Calculated properties

Al5PdTb (P4/mmm, no. 123) by PET-OMat-S (machine-learned potential) -> incompressibility 87 GPa